| crystal | symmetry | theory | birefringence | refractive index |
|---|---|---|---|---|
| orthorhombic SiNCl | #29 | r2SCAN, of the electrons alone, at long wavelengths | 0.021 | 1.712 |